Simulation summary

PBEsol run on ZnLiRbS2 (space group No. 119) finished: unit cell volume (Z = 2) = 209.5 Å³
PBEsol run on GaTlHf6N (space group No. 216) finished: cell volume (Z = 4) = 665.3 Å³
r2SCAN run on GaScZn3O6 (space group No. 160) finished: unit cell volume (hexagonal axes, Z = 3) = 378.8 Å³
PBEsol run on Rb6OPo2 (space group No. 164) finished: volume of the unit cell (9 atoms) = 340.8 Å³, volume per atom = 37.87 Å³
r2SCAN run on hexagonal close-packed zinc finished: conventional cell volume = 28.68 Å³, number of atoms in the cell = 2
PET-MAD-S 1.6 (machine-learned potential) run on GaIn3As2Sb2 (space group No. 12) finished: unit cell volume = 391.3 Å³, number of formula units Z = 2, volume per atom = 24.46 Å³
SCAN+rVV10 run on Ga2Sr3Se6 (space group No. 139) finished: unit-cell volume = 599.8 Å³, number of atoms in the cell = 22, volume per atom = 27.26 Å³
PET-MAD-S 1.6 (machine-learned potential) run on SnAg2Si3As6 (space group No. 1) finished: unit cell volume = 284.0 Å³, number of formula units Z = 1
MACE-MPA-0 (machine-learned potential) run on Fe6Mn5Si (space group No. 71) finished: conventional cell volume = 264.2 Å³, number of formula units Z = 2, volume per atom = 11.01 Å³
r²SCAN+rVV10 run on Y2NiS5 (space group P21/m) finished: volume of the unit cell = 613.8 Å³, number of atoms in the cell = 32, volume per atom = 19.18 Å³
HSE06 run on Al2YLa (space group No. 123) finished: unit cell volume = 101.3 Å³, number of atoms in the cell = 4, volume per atom = 25.33 Å³
PBEsol run on ZrHfSi2O8 (space group No. 25) finished: volume of the conventional unit cell = 132.4 Å³, number of formula units Z = 1, volume per atom = 11.03 Å³